compound & symmetry & case & functional & result \\
\hline
Fe6Al5Ge & P2/m & - & r²SCAN+DMFT at 600 K with a fixed double counting, paramagnetic & Eg (DMFT, paramagnetic) 0.0 eV; maximum DMFT instantaneous local moment √⟨m_z²⟩ 1.97 μB; long-time μ_loc (DMFT) 1.23 μB \\
TiNb3Te6 & P6322, #182 & double counting: fixed, kelvin: 600 & PBEsol+DMFT at 600 K with a fixed double counting, paramagnetic & Eg (DMFT, paramagnetic) 0.0 eV; mass renormalisation factor within DMFT 2.40; γ_DMFT per f.u. 88.2 mJ/(mol K²); largest dynamically screened local magnetic moment along a single axis in the paramagnetic phase (DMFT) 1.20 μB; maximum DMFT instantaneous local moment √⟨m_z²⟩ 1.83 μB \\
Ta6Co6Si & R-3m, #166 & double counting: fixed, bands: r2scan, kelvin: 600 & r²SCAN+DMFT at 600 K with a fixed double counting, paramagnetic & Eg (DMFT, paramagnetic) 0.0 eV; mass renormalisation factor within DMFT 1.20 \\
Mn4C3N & P-43m, #215 & double counting: fixed, bands: pbesol, kelvin: 600 & PBEsol+DMFT at 600 K with a fixed double counting, paramagnetic & Eg (DMFT, paramagnetic) 0.0 eV; mass renormalisation factor within DMFT 3.50; γ_DMFT per f.u. 164.2 mJ/(mol K²); largest dynamically screened local magnetic moment along a single axis in the paramagnetic phase (DMFT) 1.37 μB; maximum DMFT instantaneous local moment √⟨m_z²⟩ 2.28 μB \\
Nb5Fe2Al13 & I4/m, #87 & double counting: fixed, bands: r2scan, kelvin: 600 & r²SCAN+DMFT at 600 K with a fixed double counting, paramagnetic & Eg (DMFT, paramagnetic) 0.0 eV; largest dynamically screened local magnetic moment along a single axis in the paramagnetic phase (DMFT) 1.70 μB; maximum DMFT instantaneous local moment √⟨m_z²⟩ 2.25 μB \\
V5FeNi2 & P-4m2, #115 & double counting: fixed, bands: pbesol, kelvin: 600 & PBEsol+DMFT at 600 K with a fixed double counting, paramagnetic & Eg (DMFT, paramagnetic) 0.0 eV; mass renormalisation factor within DMFT 1.45; γ_DMFT per f.u. 47.6 mJ/(mol K²); largest dynamically screened local magnetic moment along a single axis in the paramagnetic phase (DMFT) 0.56 μB; maximum DMFT instantaneous local moment √⟨m_z²⟩ 1.92 μB \\
MAX-phase Ti2GaN & - & - & PBEsol+DMFT at 600 K with a fixed double counting, paramagnetic & Eg (DMFT, paramagnetic) 0.0 eV; mass renormalisation factor within DMFT 1.17; γ_DMFT per f.u. 5.0 mJ/(mol K²); DMFT instantaneous local magnetic moment 1.547 μB; long-time μ_loc (DMFT) 0.10 μB \\
Ti6Rh7Al16 & Fm-3m, #225 & - & PBEsol+DMFT at 600 K with a fixed double counting, paramagnetic & Eg (DMFT, paramagnetic) 0.0 eV; mass renormalisation factor within DMFT 1.18; γ_DMFT per f.u. 52.6 mJ/(mol K²); maximum DMFT instantaneous local moment √⟨m_z²⟩ 1.66 μB; largest dynamically screened local magnetic moment along a single axis in the paramagnetic phase (DMFT) 0.20 μB \\
full-Heusler Co2MnAl & - & - & PBEsol+DMFT at 600 K with a fixed double counting, paramagnetic & Eg (DMFT, paramagnetic) 0.0 eV; maximum DMFT instantaneous local moment √⟨m_z²⟩ 3.46 μB; long-time μ_loc (DMFT) 3.23 μB \\
KNa2Sc2TiSe6 & P31m, #157 & - & PBEsol+DMFT at 600 K with a fixed double counting, paramagnetic & Eg (DMFT, paramagnetic) 0.0 eV; mass renormalisation factor within DMFT 1.97; γ_DMFT per f.u. 34.4 mJ/(mol K²); maximum DMFT instantaneous local moment √⟨m_z²⟩ 1.60 μB; largest dynamically screened local magnetic moment along a single axis in the paramagnetic phase (DMFT) 0.73 μB \\
MgScTi3V3N8 & R-3m & double counting: fixed, bands: r2scan, kelvin: 600 & r²SCAN+DMFT at 600 K with a fixed double counting, paramagnetic & Eg (DMFT, paramagnetic) 0.0 eV \\
MnRuSi2 & P21, #4 & double counting: fixed, bands: pbesol, kelvin: 600 & PBEsol+DMFT at 600 K with a fixed double counting, paramagnetic & Eg (DMFT, paramagnetic) 0.0 eV; mass renormalisation factor within DMFT 2.20; γ_DMFT per f.u. 20.5 mJ/(mol K²); largest dynamically screened local magnetic moment along a single axis in the paramagnetic phase (DMFT) 1.20 μB; maximum DMFT instantaneous local moment √⟨m_z²⟩ 2.21 μB \\
Rh3RuO8 & Immm, #71 & double counting: fixed, bands: r2scan, kelvin: 600 & r²SCAN+DMFT at 600 K with a fixed double counting, paramagnetic & Eg (DMFT, paramagnetic) 0.0 eV; mass renormalisation factor within DMFT 1.32; γ_DMFT per f.u. 26.9 mJ/(mol K²); largest dynamically screened local magnetic moment along a single axis in the paramagnetic phase (DMFT) 0.41 μB; maximum DMFT instantaneous local moment √⟨m_z²⟩ 1.62 μB \\
Mn2Fe3Ga3 & Pmmm, #47 & - & PBEsol+DMFT at 600 K with a fixed double counting, paramagnetic & Eg (DMFT, paramagnetic) 0.0 eV; maximum DMFT instantaneous local moment √⟨m_z²⟩ 3.16 μB; largest dynamically screened local magnetic moment along a single axis in the paramagnetic phase (DMFT) 2.81 μB \\
LaNiCd & Cmcm & - & r²SCAN+DMFT at 600 K with a fixed double counting, paramagnetic & Eg (DMFT, paramagnetic) 0.0 eV; mass renormalisation factor within DMFT 1.08; γ_DMFT per f.u. 5.0 mJ/(mol K²); maximum DMFT instantaneous local moment √⟨m_z²⟩ 0.97 μB; largest dynamically screened local magnetic moment along a single axis in the paramagnetic phase (DMFT) 0.04 μB \\
Mn3Co8Si5 & Pm-3m, #221 & - & r²SCAN+DMFT at 600 K with a fixed double counting, paramagnetic & Eg (DMFT, paramagnetic) 0.0 eV; maximum DMFT instantaneous local moment √⟨m_z²⟩ 3.48 μB; largest dynamically screened local magnetic moment along a single axis in the paramagnetic phase (DMFT) 3.27 μB \\
Ti5GaSb3 & P63/mcm, #193 & - & r²SCAN+DMFT at 600 K with a fixed double counting, paramagnetic & Eg (DMFT, paramagnetic) 0.0 eV; mass renormalisation factor within DMFT 1.20; γ_DMFT per f.u. 9.7 mJ/(mol K²); maximum DMFT instantaneous local moment √⟨m_z²⟩ 1.63 μB; largest dynamically screened local magnetic moment along a single axis in the paramagnetic phase (DMFT) 0.10 μB \\
Mn2FeAl8 & Cmcm, #63 & double counting: fixed, bands: r2scan, kelvin: 600 & r²SCAN+DMFT at 600 K with a fixed double counting, paramagnetic & Eg (DMFT, paramagnetic) 0.0 eV; mass renormalisation factor within DMFT 1.46; γ_DMFT per f.u. 27.7 mJ/(mol K²); long-time μ_loc (DMFT) 0.54 μB; maximum DMFT instantaneous local moment √⟨m_z²⟩ 1.95 μB \\
ScFe4Ga8 & I4/mmm, #139 & double counting: fixed, bands: r2scan, kelvin: 600 & r²SCAN+DMFT at 600 K with a fixed double counting, paramagnetic & Eg (DMFT, paramagnetic) 0.0 eV; largest dynamically screened local magnetic moment along a single axis in the paramagnetic phase (DMFT) 1.16 μB; maximum DMFT instantaneous local moment √⟨m_z²⟩ 2.01 μB \\
NbNiSi & Pnma, #62 & - & PBEsol+DMFT at 600 K with a fixed double counting, paramagnetic & Eg (DMFT, paramagnetic) 0.0 eV; mass renormalisation factor within DMFT 1.18; γ_DMFT per f.u. 5.3 mJ/(mol K²); maximum DMFT instantaneous local moment √⟨m_z²⟩ 1.72 μB; largest dynamically screened local magnetic moment along a single axis in the paramagnetic phase (DMFT) 0.10 μB \\
La2Pd12Si7 & P-3, #147 & - & PBEsol+DMFT at 600 K with a fixed double counting, paramagnetic & Eg (DMFT, paramagnetic) 0.0 eV; mass renormalisation factor within DMFT 1.02; γ_DMFT per f.u. 16.3 mJ/(mol K²); maximum DMFT instantaneous local moment √⟨m_z²⟩ 0.76 μB; largest dynamically screened local magnetic moment along a single axis in the paramagnetic phase (DMFT) 0.02 μB \\
Ac2CoN2 & I4/mmm, #139 & double counting: following, bands: r2scan, kelvin: 600 & r²SCAN+DMFT at 600 K, paramagnetic & Eg (DMFT, paramagnetic) 0.0 eV; largest dynamically screened local magnetic moment along a single axis in the paramagnetic phase (DMFT) 1.13 μB; maximum DMFT instantaneous local moment √⟨m_z²⟩ 1.65 μB \\
Co3Ni3C & P-3m1, #164 & double counting: fixed, bands: pbesol, kelvin: 600 & PBEsol+DMFT at 600 K with a fixed double counting, paramagnetic & Eg (DMFT, paramagnetic) 0.0 eV; mass renormalisation factor within DMFT 1.95; γ_DMFT per f.u. 66.7 mJ/(mol K²); largest dynamically screened local magnetic moment along a single axis in the paramagnetic phase (DMFT) 0.74 μB; maximum DMFT instantaneous local moment √⟨m_z²⟩ 1.61 μB \\
ScZr8Co9Ni3Sn9 & P31m, #157 & double counting: fixed, bands: pbesol, kelvin: 600 & PBEsol+DMFT at 600 K with a fixed double counting, paramagnetic & Eg (DMFT, paramagnetic) 0.0 eV; mass renormalisation factor within DMFT 1.67; γ_DMFT per f.u. 144.1 mJ/(mol K²); largest dynamically screened local magnetic moment along a single axis in the paramagnetic phase (DMFT) 0.60 μB; maximum DMFT instantaneous local moment √⟨m_z²⟩ 1.48 μB \\